r2SCAN gives LiBO2 (lithium metaborate) in I-42d a vibrational free energy (50 K) of 114 meV/atom, a vibrational free energy (100 K) of 114 meV/atom, a vibrational free energy (200 K) of 111 meV/atom, a vibrational free energy (298 K) of 105 meV/atom, a vibrational free energy (600 K) of 58 meV/atom and a vibrational free energy (1000 K) of -53 meV/atom.
r2SCAN gives SrSiO3 in Pm-3m a vibrational free energy (50 K) of 75 meV/atom, a vibrational free energy (100 K) of 75 meV/atom, a vibrational free energy (200 K) of 69 meV/atom, a vibrational free energy (298 K) of 57 meV/atom, a vibrational free energy (600 K) of -15 meV/atom and a vibrational free energy (1000 K) of -164 meV/atom.
r2SCAN predicts that MnGe in P213 has a vibrational free energy (50 K) of 30 meV/atom, a vibrational free energy (100 K) of 27 meV/atom, a vibrational free energy (200 K) of 9 meV/atom, a vibrational free energy (298 K) of -20 meV/atom, a vibrational free energy (600 K) of -153 meV/atom and a vibrational free energy (1000 K) of -388 meV/atom.
r2SCAN predicts that Ag2HgSiSeS3 in Cm has a vibrational free energy (50 K) of 32 meV/atom, a vibrational free energy (100 K) of 25 meV/atom, a vibrational free energy (200 K) of 0.0 meV/atom, a vibrational free energy (298 K) of -36 meV/atom, a vibrational free energy (600 K) of -187 meV/atom and a vibrational free energy (1000 K) of -446 meV/atom.
r2SCAN predicts that KZnB3O6 in P-1 has a vibrational free energy (50 K) of 106 meV/atom, a vibrational free energy (100 K) of 104 meV/atom, a vibrational free energy (200 K) of 96 meV/atom, a vibrational free energy (298 K) of 82 meV/atom, a vibrational free energy (600 K) of 11 meV/atom and a vibrational free energy (1000 K) of -133 meV/atom.
r²SCAN+rVV10 gives C6H6LiNO4 in P2_1/c a vibrational free energy (50 K) of 190 meV/atom, a vibrational free energy (100 K) of 189 meV/atom, a vibrational free energy (200 K) of 184 meV/atom, a vibrational free energy (298 K) of 174 meV/atom, a vibrational free energy (600 K) of 125 meV/atom and a vibrational free energy (1000 K) of 20 meV/atom.
r²SCAN+U predicts that magnesium iron tin oxide (MgFe2SnO6) in R3 has a vibrational free energy (50 K) of 69 meV/atom, a vibrational free energy (100 K) of 68 meV/atom, a vibrational free energy (200 K) of 62 meV/atom, a vibrational free energy (298 K) of 48 meV/atom, a vibrational free energy (600 K) of -29 meV/atom and a vibrational free energy (1000 K) of -188 meV/atom.
r²SCAN+rVV10 gives cesium thulium cobalt sulfide (CsTmCoS3) in Cmcm a vibrational free energy (50 K) of 32 meV/atom, a vibrational free energy (100 K) of 27 meV/atom, a vibrational free energy (200 K) of 7 meV/atom, a vibrational free energy (298 K) of -24 meV/atom, a vibrational free energy (600 K) of -162 meV/atom and a vibrational free energy (1000 K) of -403 meV/atom.
r2SCAN gives Na2HfSi2O7 in P-1 a vibrational free energy (50 K) of 79 meV/atom, a vibrational free energy (100 K) of 78 meV/atom, a vibrational free energy (200 K) of 69 meV/atom, a vibrational free energy (298 K) of 53 meV/atom, a vibrational free energy (600 K) of -29 meV/atom and a vibrational free energy (1000 K) of -192 meV/atom.
r2SCAN gives alpha-niobium hemicarbide in Pnma a vibrational free energy (50 K) of 63 meV/atom, a vibrational free energy (100 K) of 61 meV/atom, a vibrational free energy (200 K) of 52 meV/atom, a vibrational free energy (298 K) of 35 meV/atom, a vibrational free energy (600 K) of -54 meV/atom and a vibrational free energy (1000 K) of -228 meV/atom.
r2SCAN gives Ca3FeN3 in P63/m a vibrational free energy (50 K) of 56 meV/atom, a vibrational free energy (100 K) of 55 meV/atom, a vibrational free energy (200 K) of 45 meV/atom, a vibrational free energy (298 K) of 26 meV/atom, a vibrational free energy (600 K) of -68 meV/atom and a vibrational free energy (1000 K) of -250 meV/atom.
r²SCAN+U predicts that Ca2Mo3O8 in P63mc has a vibrational free energy (50 K) of 66 meV/atom, a vibrational free energy (100 K) of 65 meV/atom, a vibrational free energy (200 K) of 56 meV/atom, a vibrational free energy (298 K) of 41 meV/atom, a vibrational free energy (600 K) of -44 meV/atom and a vibrational free energy (1000 K) of -211 meV/atom.
r²SCAN+rVV10 predicts that Au(AsF6)2 in P-1 has a vibrational free energy (50 K) of 61 meV/atom, a vibrational free energy (100 K) of 58 meV/atom, a vibrational free energy (200 K) of 45 meV/atom, a vibrational free energy (298 K) of 24 meV/atom, a vibrational free energy (600 K) of -77 meV/atom and a vibrational free energy (1000 K) of -267 meV/atom.
r2SCAN predicts that SrY2S4 in Pnma has a vibrational free energy (50 K) of 34 meV/atom, a vibrational free energy (100 K) of 31 meV/atom, a vibrational free energy (200 K) of 14 meV/atom, a vibrational free energy (298 K) of -14 meV/atom, a vibrational free energy (600 K) of -141 meV/atom and a vibrational free energy (1000 K) of -369 meV/atom.
r²SCAN+rVV10 gives BaGe2As2 in P42mc a vibrational free energy (50 K) of 26 meV/atom, a vibrational free energy (100 K) of 21 meV/atom, a vibrational free energy (200 K) of -2 meV/atom, a vibrational free energy (298 K) of -37 meV/atom, a vibrational free energy (600 K) of -185 meV/atom and a vibrational free energy (1000 K) of -442 meV/atom.
r2SCAN predicts that Nd2AlO3N in I4mm has a vibrational free energy (50 K) of 64 meV/atom, a vibrational free energy (100 K) of 63 meV/atom, a vibrational free energy (200 K) of 54 meV/atom, a vibrational free energy (298 K) of 37 meV/atom, a vibrational free energy (600 K) of -51 meV/atom and a vibrational free energy (1000 K) of -223 meV/atom.
r²SCAN+rVV10 gives ordered Sr0.2Ca0.8Se in C2/m a vibrational free energy (50 K) of 27 meV/atom, a vibrational free energy (100 K) of 23 meV/atom, a vibrational free energy (200 K) of 3 meV/atom, a vibrational free energy (298 K) of -29 meV/atom, a vibrational free energy (600 K) of -170 meV/atom and a vibrational free energy (1000 K) of -416 meV/atom.
r2SCAN predicts that Fe3Al2Si3 in P-1 has a vibrational free energy (50 K) of 58 meV/atom, a vibrational free energy (100 K) of 57 meV/atom, a vibrational free energy (200 K) of 50 meV/atom, a vibrational free energy (298 K) of 34 meV/atom, a vibrational free energy (600 K) of -51 meV/atom and a vibrational free energy (1000 K) of -222 meV/atom.
r²SCAN+U gives BaTi3(BO3)4 in C2 a vibrational free energy (50 K) of 96 meV/atom, a vibrational free energy (100 K) of 95 meV/atom, a vibrational free energy (200 K) of 88 meV/atom, a vibrational free energy (298 K) of 76 meV/atom, a vibrational free energy (600 K) of 6 meV/atom and a vibrational free energy (1000 K) of -137 meV/atom.
r2SCAN predicts that lanthanum beryllium vanadium sulfide (La3BeVS7) in P6_3 has a vibrational free energy (50 K) of 39 meV/atom, a vibrational free energy (100 K) of 36 meV/atom, a vibrational free energy (200 K) of 20 meV/atom, a vibrational free energy (298 K) of -6 meV/atom, a vibrational free energy (600 K) of -127 meV/atom and a vibrational free energy (1000 K) of -347 meV/atom.
r²SCAN+rVV10 predicts that MnPS4 in C2/m has a vibrational free energy (50 K) of 50 meV/atom, a vibrational free energy (100 K) of 49 meV/atom, a vibrational free energy (200 K) of 39 meV/atom, a vibrational free energy (298 K) of 20 meV/atom, a vibrational free energy (600 K) of -76 meV/atom and a vibrational free energy (1000 K) of -262 meV/atom.
r2SCAN predicts that the Dy-Ga compound DyGa in Cmcm has a vibrational free energy (50 K) of 21 meV/atom, a vibrational free energy (100 K) of 15 meV/atom, a vibrational free energy (200 K) of -11 meV/atom, a vibrational free energy (298 K) of -48 meV/atom, a vibrational free energy (600 K) of -208 meV/atom and a vibrational free energy (1000 K) of -479 meV/atom.
r²SCAN+U predicts that manganese vanadium oxide (MnVO3) in P-1 has a vibrational free energy (50 K) of 67 meV/atom, a vibrational free energy (100 K) of 66 meV/atom, a vibrational free energy (200 K) of 58 meV/atom, a vibrational free energy (298 K) of 43 meV/atom, a vibrational free energy (600 K) of -39 meV/atom and a vibrational free energy (1000 K) of -202 meV/atom.
r²SCAN+rVV10 predicts that VSe3 in P21/m has a vibrational free energy (50 K) of 31 meV/atom, a vibrational free energy (100 K) of 26 meV/atom, a vibrational free energy (200 K) of 6 meV/atom, a vibrational free energy (298 K) of -25 meV/atom, a vibrational free energy (600 K) of -162 meV/atom and a vibrational free energy (1000 K) of -404 meV/atom.